Calculated properties

tetragonal PdB in No. 129
functional: AM05
cell volume (Z = 2): 43.29 Å³

orthorhombic NaLaI4 in No. 26
functional: PET-MAD-S 1.6 (machine-learned potential)
cell volume: 482.0 Å³
number of atoms in the cell: 12
volume per atom: 40.16 Å³

cubic CrCo3 in No. 221
functional: r2SCAN
cell volume: 46.59 Å³
number of atoms in the cell: 4
volume per atom: 11.65 Å³

tetragonal Mg2CdO3 in No. 139
functional: PBE
cell volume: 136.5 Å³
number of formula units Z: 2